Calculated properties

CHGNet 0.3.0 (machine-learned potential) gives Ir₂MnHf (Fm-3m, No. 225) a volume of the unit cell of 253.3 Å³ and a number of formula units Z of 4. LDA gives rhombohedral Sb₂Se₃ (R-3m, No. 166) a volume of the unit cell (hexagonal axes, 15 atoms) of 382.7 Å³. r2SCAN+D4 gives Cd₃SbTeSe₃I (P6₃mc, No. 186) a cell volume V (Z = 2) of 571.9 Å³. HSE06 predicts that NiPdP (P-62m, No. 189) has a volume of the conventional unit cell of 110.2 Å³, a number of formula units Z of 3 and a volume per atom of 12.25 Å³. PBEsol gives TaTiMo10 (P-1) a unit cell volume (12 atoms) of 185.6 Å³. r2SCAN+D3(BJ)-ATM gives Pd₂Ca₂TeSeO₁₂ (C2, No. 5) a unit cell volume of 446.7 Å³ and a number of formula units Z of 2. rev-vdW-DF2 predicts that strontianite (SrCO₃) (Pnma, No. 62) has a volume of the conventional unit cell of 258.2 Å³ and a number of atoms in the cell of 20. SevenNet-0 (machine-learned potential) predicts that IrRu₂Hf₃ (P4/mmm, No. 123) has a unit cell volume (Z = 1) of 104.0 Å³.